NiAs-type TiS, uniaxial [0001] strain of +0.8% | DFT (PBE) | DOS near E_F (about ±0.2 eV) 0.536 states/eV per atom
elpasolite LaNaCs₂Br₆ (space group Fm-3m) | DD-r²SCANH with spin-orbit coupling | minimum direct energy gap less the fundamental gap with the dielectric-dependent hybrid DD-r²SCANH 0.00 eV
TaNi2 (space group I4/mmm) | DFT (PBEsol) | C13 157.7 GPa | C33 423.1 GPa | C44 92.21 GPa | ν_H 0.345
LuPaIr2 (space group Amm2) | DFT (r2SCAN) | mass density 16.04 g/cc | decomposition energy (negative if stable) 17 meV per atom | crystal binding energy relative to isolated atoms 7.23 eV/atom | DOS(E_F) 0.81 per eV per atom
TaSn₂ScO₆ (space group Pc) | r²SCAN+rVV10 | mass density 6.80 g/cc | crystal binding energy relative to isolated atoms 6.24 eV/atom
delta-Al₃Ni₂ | EAM (force field) | minimum optical phonon frequency ω_min at the Γ point (imaginary modes negative) 110.0 cm^-1
LiF (space group Fm-3m), at 12 gigapascals | GW (G₀W₀@PBE) | calculated direct gap E_g,dir 15.16 eV [expt.: LiF (Fm-3m) at ambient pressure: band gap = 13.7 eV (single crystal, optical absorption)]
MnSiB (space group Cmcm), non-spin-polarized | DFT (PBE) | formation energy -0.14 eV/atom
Ba3MgSe2S3 (space group P63/mcm), (10-10) surface | r²SCAN+rVV10 | workfunction 3.73 eV
Be3SiB2 (space group P-4m2) | DFT (r2SCAN) | bulk elastic modulus 165 GPa
SnSiO4 (space group I-4), -2.4% uniaxial strain along [001] | DFT (r2SCAN) | mean transverse strain ε_trans 0.914 %
Co₂Ta₃B₃Te (space group C2/m), double counting: fixed, kelvin: 600 | PBEsol+DMFT at 600 K with a fixed double counting, paramagnetic | gap in the paramagnetic DMFT spectral function 0.0 eV | ratio of the DMFT effective mass to the band mass 1.2 | electronic specific heat coefficient γ per formula unit from dynamical mean-field theory 12.6 mJ/(mol K²) | largest dynamically screened local magnetic moment along a single axis in the paramagnetic phase (DMFT) 0.2 μ_B | largest equal-time local moment ⟨m_z²⟩^(1/2) from dynamical mean-field theory (DMFT) 1.44 μ_B